{"compound": "GaAs(110) covered by Nb3Se4(10-10)", "method": "r²SCAN+rVV10", "shortest distance across [Å]": 2.59, "interface dipole [eV]": -1.30}
{"compound": "Ca2Rh", "space_group": "Fm-3m", "system": "(111) surface, 7.9 Å film", "method": "DFT (PBEsol)", "surface energy [J/m2]": 0.60}